Computed values

| formula | functional | average atomic basin volume of tantalum from Bader analysis [Å^3] | average atomic basin volume of carbon from Bader analysis [Å^3] | average atomic basin volume of sulfur from Bader analysis [Å^3] |
|---|---|---|---|---|
| 1T-Ta2CS2 | r2SCAN+rVV10 | 11.3 | 11.8 | 22.8 |